Calculated properties

We ran r²SCAN+rVV10 on orthorhombic Sr$_{2}$OTe (Cmcm) and found that its computed direct band gap is 2.01 eV and its computed fundamental gap including spin–orbit effects is 1.93 eV.
We ran HSE06 hybrid DFT on monoclinic IrSeI (C2/m) and found that its computed direct band gap is 1.68 eV, its computed fundamental gap including spin–orbit effects is 1.54 eV and its computed minimum direct band gap with spin-orbit coupling is 1.60 eV.